Simulation summary

crystal	space group	case	functional	remark	surface energy [J/m2]
AgAsCaO4	Pnma	(110) slab	r²SCAN	-	0.7
Co4NiRu	Amm2	(010) slab, t_film = 3.8 Å	GGA-PBEsol	-	3.0
Co3Ni2Pd	P4/mmm	(110) slab, t_film = 7.1 Å	HISS	doubtful: it includes the strain energy of another functional's geometry	0.8
Sr2MgGe2O7	P-421m	(111) surface	r²SCAN	-	1.1
BiSbTe4Tl2	P2/m	(101) slab	r2SCAN+rVV10	-	0.4
BaZnBiSb	I4/mmm	(100) surface, 11.3 Å film	HISS	doubtful: it includes the strain energy of another functional's geometry	0.6
AgCu8	R-3	(10-11) slab, t_film = 11.3 Å	HSE	doubtful: it includes the strain energy of another functional's geometry	1.5
MoCoB2	Pnma	(210) surface	r²SCAN	-	2.5
TeTi3	I-4	(110) slab, Ti termination above Ti and Ti	r²SCAN	-	1.1
AuBPt3	P-62m	(41-50) slab	r²SCAN	-	1.5
InOSc	R-3m	(10-17) slab	r²SCAN	-	0.8
As2Ga3Na3O14Te	P321	(10-10) slab	GGA-PBEsol	-	0.7
GaSe	Pnnm	(100) slab	r²SCAN	perhaps lowered by a distortion	0.3
C4CoLu3	Immm	(114) slab	r²SCAN	-	1.7
Rh2ZrSi	Pnma	(110) surface	r²SCAN	-	2.0
Mn3Pd	P-4m2	(211) surface	r²SCAN	-	1.8
BaSn3	P63/mmc	(0001) surface, 5.4 Å film	GGA-PBEsol	-	0.5
HfMgZnZr	P4mm	(110) slab, t_film = 6.5 Å	GGA-PBEsol	-	1.6
Cu2Ga2MgSc	P-3m1	(11-20) slab, t_film = 8.5 Å	HSE	doubtful: it includes the strain energy of another functional's geometry	1.4
O5SbV	Cc	(021) slab	r²SCAN	may be polar	0.6
LaSSeY	R3m	(11-20) slab, t_film = 4.0 Å	HSE	doubtful: it includes the strain energy of another functional's geometry	1.0
YInSnBr6	P312	(11-20) surface, 7.4 Å film	DFT-LDA	doubtful: it includes the strain energy of another functional's geometry	0.3
Na2HgGeTe4	I-4	(101) surface	r²SCAN	-	0.2